{"formula": "CoNi3", "sg": "P-6m2", "xc": "PBEsol", "volume of the conventional unit cell [Å³]": 41.60, "number of formula units Z": 1, "volume per atom [Å³]": 10.40}
{"formula": "Na3LiI4", "sg": "P-43m", "xc": "MACE-MPA-0 (machine-learned potential)", "unit cell volume [Å³]": 342.1, "number of formula units Z": 1}
{"formula": "KPtIn4", "sg": "P4/mmm", "xc": "r2SCAN", "volume of the unit cell [Å³]": 188.5, "number of atoms in the cell": 6}
{"formula": "MgSn2S2Se", "sg": "I4mm", "xc": "PET-OMAD-S (machine-learned potential)", "unit cell volume (12 atoms) [Å³]": 277.1}
{"formula": "Sc8CN3", "sg": "R-3m", "xc": "r2SCAN", "volume of the unit cell (hexagonal axes) [Å³]": 588.2, "number of atoms in the cell": 36}
{"formula": "Rb2CrBr2Cl2", "sg": "Cmce", "xc": "r²SCAN+rVV10", "unit cell volume [Å³]": 839.2, "number of atoms in the cell": 28}
{"formula": "ZrNi2Al3", "sg": "P6/mmm", "xc": "r2SCAN", "volume of the unit cell [Å³]": 87.48, "number of atoms in the cell": 6, "volume per atom [Å³]": 14.58}
{"formula": "Ca3AlAs3", "sg": "Pnma", "xc": "r²SCAN+rVV10", "cell volume V [Å³]": 679.8, "number of formula units Z": 4}
{"formula": "A15 Zr3Sn", "xc": "MACE-MPA-0 (machine-learned potential)", "unit cell volume [Å³]": 175.2, "number of atoms in the cell": 8}
{"formula": "ScVO2Br2", "sg": "Pmm2", "xc": "r²SCAN+D3(BJ)", "cell volume (6 atoms) [Å³]": 114.3}
{"formula": "LaBiFe2O6", "sg": "R32", "xc": "MACE-MPA-0 (machine-learned potential)", "unit cell volume (hexagonal axes, Z = 3) [Å³]": 375.0, "volume per atom [Å³]": 12.50}
{"formula": "Mg2BN2Br", "sg": "C2/c", "xc": "HSE06", "unit cell volume (Z = 4) [Å³]": 371.0}
{"formula": "α-lead fluoride", "xc": "AM05", "cell volume (12 atoms) [Å³]": 195.4, "volume per atom [Å³]": 16.29}
{"formula": "YPt2Zn3", "sg": "P6/mmm", "xc": "PBEsol", "volume of the unit cell (Z = 1) [Å³]": 100.3}
{"formula": "Cd4S3Se", "sg": "P3m1", "xc": "PBEsol", "volume of the unit cell [Å³]": 408.4, "number of formula units Z": 2}
{"formula": "Li4InVO6", "sg": "Cm", "xc": "PBE", "cell volume (Z = 2) [Å³]": 291.0}
{"formula": "Fe4Co4N", "sg": "I4/mmm", "xc": "MACE-MPA-0 (machine-learned potential)", "volume of the conventional unit cell (Z = 2) [Å³]": 197.1, "volume per atom [Å³]": 10.95}
{"formula": "SbI2", "sg": "C2/m", "xc": "rev-vdW-DF2", "remark": "doubtful", "cell volume (Z = 4) [Å³]": 471.4}
{"formula": "Co2ZnGe2", "sg": "P-3m1", "xc": "vdW-DF-C09", "unit cell volume (Z = 1) [Å³]": 66.96, "volume per atom [Å³]": 13.39}
{"formula": "ZrPdIn", "sg": "P-62m", "xc": "r2SCAN", "unit cell volume [Å³]": 175.0, "number of atoms in the cell": 9}
{"formula": "CoPd2Si6", "sg": "P-3m1", "xc": "TM", "unit-cell volume [Å³]": 130.0, "number of formula units Z": 1, "volume per atom [Å³]": 14.44}
{"formula": "Al3B5Sb5As3", "sg": "P3m1", "xc": "LDA", "unit cell volume [Å³]": 311.6, "number of atoms in the cell": 16}
{"formula": "GdMg4Cu2Au2", "sg": "I4/mmm", "xc": "r2SCAN", "cell volume V (18 atoms) [Å³]": 328.7}
{"formula": "Si6SnGe5", "sg": "P31m", "xc": "r2SCAN", "conventional cell volume (12 atoms) [Å³]": 266.6}
{"formula": "RbCaAs", "sg": "P4/nmm", "xc": "r2SCAN", "unit cell volume (6 atoms) [Å³]": 210.1}
{"formula": "RuCoNiGe6", "sg": "P3m1", "xc": "MACE-MPA-0 (machine-learned potential)", "unit cell volume [Å³]": 144.6, "number of atoms in the cell": 9, "volume per atom [Å³]": 16.07}
{"formula": "Ti5Al3", "sg": "Cmmm", "xc": "HSE06", "volume of the conventional unit cell (16 atoms) [Å³]": 260.9, "volume per atom [Å³]": 16.30}
{"formula": "CoTi(PO4)2", "sg": "P1", "xc": "r²SCAN+U", "unit cell volume [Å³]": 435.2, "number of atoms in the cell": 36}
{"formula": "Mo2AlC MAX phase", "xc": "r2SCAN", "unit cell volume (Z = 2) [Å³]": 105.6, "volume per atom [Å³]": 13.19}
{"formula": "MgCdZnSe3", "sg": "P63mc", "xc": "SCAN+rVV10", "cell volume [Å³]": 305.9, "number of formula units Z": 2}
{"formula": "SrMnSbF", "sg": "P4/nmm", "xc": "r2SCAN", "unit cell volume (8 atoms) [Å³]": 176.9, "volume per atom [Å³]": 22.11}
{"formula": "Ba3Fe2ScO8", "sg": "P2/c", "xc": "r²SCAN+U", "cell volume [Å³]": 438.8, "number of atoms in the cell": 28}